First-principles data

GGA-PBE predicts that rhombohedral B2 Ce2 Ir5 (R-3m) has a unit cell volume (hexagonal axes, Z = 6) of 831.6 Å³.

PET-OMat-S+D3(BJ) (machine-learned potential) predicts that HgZn3S2Se2 (P1) has a volume of the unit cell (8 atoms) of 180.1 Å³ and a volume per atom of 22.51 Å³.

rev-vdW-DF2 predicts that orthorhombic As1 B2 Ga2 N3 (Pmm2) has a cell volume V of 112.8 Å³ and a number of atoms in the cell of 8.

MACE-MPA-0 (machine-learned potential) predicts that monoclinic As2 Ga2 Hf1 Ti1 (C2) has a volume of the unit cell of 200.0 Å³ and a number of formula units Z of 2.

r²SCAN gives orthorhombic As2 Pd1 Sr2 (Immm) a cell volume of 250.1 Å³ and a number of formula units Z of 2.

MACE-MPA-0 (machine-learned potential) predicts that rhombohedral Co4 Cu2 Ni1 (R3m) has a volume of the conventional unit cell (hexagonal axes) of 235.6 Å³ and a number of atoms in the cell of 21.

r2SCAN+rVV10 gives orthorhombic H3 S1 Tl1 (Pmc21) a volume of the unit cell (Z = 2) of 191.8 Å³.

PET-OMAD-S (machine-learned potential) predicts that defect zinc-blende Si3P4 has a cell volume (7 atoms) of 127.2 Å³.